According to HSE06 hybrid DFT, Mn2Pd3Ag4Au2 in C2/m (spins ferromagnetic) has a mean atomic volume of 16.6 Å³/atom.

At the r2SCAN meta-GGA level, BBi2Hf6 in P-62m, hexagonal shows a mean atomic volume of 20.6 Å³/atom.